DFT results

Compound & Symmetry & Theory & Result \\
\hline
Fe10O11 & P-1 & r2SCAN+U & volume of the unit cell (Z = 2) 438.5 Å³ \\
Sr2PtTiO6 & I4/m, No. 87 & HSE & unit cell volume 239.0 Å³; number of formula units Z 2 \\
Y2BeAl2O7 & P-421m, No. 113 & r²SCAN & volume of the conventional unit cell (Z = 2) 276.0 Å³; volume per atom 11.50 Å³ \\
NbMo2O6 & P42/mnm, No. 136 & r²SCAN & conventional cell volume 207.2 Å³; number of formula units Z 2 \\
La2Pt2Zn & C2/m & PET-OMat-S (machine-learned potential) & unit cell volume (Z = 2) 230.5 Å³ \\
aluminum arsenide (AlAs) & - & GGA-PBEsol & unit cell volume (Z = 4) 183.4 Å³ \\
SnTiReTe6 & Cm & PET-OMat-S (machine-learned potential) & cell volume V (Z = 2) 577.6 Å³ \\
TaW6 & Fmmm, No. 69 & PET-OMAD-S (machine-learned potential) & volume of the unit cell 446.3 Å³; number of atoms in the cell 28 \\
Sr2Y2AgAuSe2Te4 & Amm2, No. 38 & HSE & unit-cell volume 690.0 Å³; number of formula units Z 2 \\
gold (Au) & Im-3m, No. 229 & GGA-PBE & conventional cell volume (2 atoms) 36.05 Å³ \\
CmPtAs & P-6m2, No. 187 & r²SCAN & unit cell volume 63.45 Å³; number of atoms in the cell 3 \\
GeBiGa3Te7 & P3m1 & rVV10 & volume of the conventional unit cell (Z = 1) 360.4 Å³; volume per atom 30.04 Å³ \\